Computed values

ScRhNiIn in F$\bar{4}$3m; RPA@r²SCAN; formation energy from the elements -0.64 eV/atom